Simulation summary

According to r2SCAN+U+rVV10, Ra2CrWO6 [I4/mmm] has a unit cell volume of 267.4 Å³ and a number of atoms in the cell of 20. At the GGA-PBEsol level, Cs2KInBrCl3 [Pm] shows a volume of the unit cell of 293.4 Å³ and a number of formula units Z of 1. According to r2SCAN+rVV10, FrRbAg2Po2 [P-3m1] has a volume of the unit cell (Z = 1) of 227.8 Å³. At the PET-OMat-S (machine-learned potential) level, In4P3As [Pmm2] shows a cell volume of 217.7 Å³ and a number of formula units Z of 1. At the GGA-PBEsol level, Ca2La2CuAgP4 [Cm] shows a unit cell volume (Z = 2) of 471.1 Å³ and a volume per atom of 23.56 Å³. At the r2SCANh level, Ca4Ge3O10 [Cmce] shows a unit-cell volume (Z = 4) of 792.2 Å³. At the HSE level, Mg2NbIn [P4/mmm] shows a unit cell volume (Z = 1) of 78.00 Å³. According to r²SCAN, Ba3Mg7Pt4 [C2/m] has a unit cell volume (28 atoms) of 682.6 Å³ and a volume per atom of 24.38 Å³. At the HSEsol level, magnesium ditelluride [Pbca] shows a unit cell volume of 695.0 Å³ and a number of atoms in the cell of 24. According to GGA-PBEsol, BaCaPb [Pnma] has a conventional cell volume (Z = 4) of 449.9 Å³. According to LDA, Li2AgCl [Cmcm] has a volume of the conventional unit cell (Z = 4) of 261.5 Å³. According to GGA-PBEsol, V11Co [Immm] has a volume of the unit cell of 302.4 Å³ and a number of atoms in the cell of 24. According to GGA-PBEsol, Ru5Co4Ni [P4/mmm] has a unit-cell volume of 119.8 Å³, a number of formula units Z of 1 and a volume per atom of 11.98 Å³. According to r2SCAN+rVV10, palmierite-type barium orthovanadate has a cell volume (hexagonal axes) of 609.2 Å³ and a number of formula units Z of 3. At the r²SCAN level, LaRh2In4 [Pnma] shows a unit cell volume (28 atoms) of 605.9 Å³. At the GGA-PBEsol level, La3Tl2Al [C2/m] (remark: doubtful: it relaxed to a cell whose proportions differ from the given one's by over 8%) shows a volume of the conventional unit cell of 348.3 Å³, a number of formula units Z of 2 and a volume per atom of 29.03 Å³. According to r²SCAN, InCoS2 [R-3m] has a cell volume V (hexagonal axes) of 221.9 Å³, a number of atoms in the cell of 12 and a volume per atom of 18.49 Å³. According to SevenNet-l3i5 (machine-learned potential), Hf3ZrO8 [P-4m2] has a unit cell volume (12 atoms) of 136.6 Å³. At the r²SCAN level, Sr2La5Th5O18I3 [Cmcm] shows a unit cell volume of 2761 Å³ and a number of atoms in the cell of 132. At the GGA-PBEsol level, LiYSe2 [P4/mmm] shows a unit cell volume (4 atoms) of 89.18 Å³. At the LDA level, HSbS2 [C2/m] shows a unit cell volume (16 atoms) of 308.7 Å³ and a volume per atom of 19.29 Å³. According to PET-OMAD-S (machine-learned potential), AuAg2Sn [Pmm2] has a volume of the conventional unit cell (8 atoms) of 150.1 Å³ and a volume per atom of 18.77 Å³. At the GGA-PBE level, TaAsP [C2/m] shows a volume of the conventional unit cell (Z = 4) of 207.5 Å³. According to rVV10, CaAsS3 [R-3] has a conventional cell volume (hexagonal axes) of 750.7 Å³ and a number of atoms in the cell of 30.